Simulation summary

Compound  Space group  Case  Method  Remark  Result
CuRb3O2F2  Immm  -  HSEsol  -  net moment 0.00 μB per atom
VCuZnAl  P4mm  -  r2SCAN  -  mean interband ε2 from 800 to 2500 nm 31
Ga2Pt4CrSc  P4/mmm  -  r2SCAN+SOC  -  magnetic anisotropy constant 2.81 MJ/m³; magnetic anisotropy energy 2.1 meV per magnetic atom
TlCdN3O6  R3  Tb substitutional on Cd (Tb_Cd)  r2SCAN with HSE06 band edges  further charges may be stable  zero phonon line (hole capture at charge 0) 2.46 eV; mean phonon energy (hole capture at charge 0) 86 meV; emission width at 300 K (hole capture at charge 0) 0.84 eV
Li2PbGeS4  I-42m  -  r2SCAN  -  electron density of states mass 3.0 m_e; effective density of conduction states at 300 K 1.3e+20 per cm³; distance to the next conduction band 0.28 eV; hole mass 0.63 m_e; hole density of states mass 2.9 m_e; effective density of valence states at 300 K 1.2e+20 per cm³
hexagonal lanthanum(III) oxide  -  -  r2SCAN  -  mean on site force constant (La) 202 N/m; mean on site force constant (O) 116 N/m
ZnLa2Ge  Fm-3m  -  AM05  -  volume 25.2 Å³ per atom
Mn2YGeSi  I4mm  -  r2SCAN  -  volume 17.4 Å³ per atom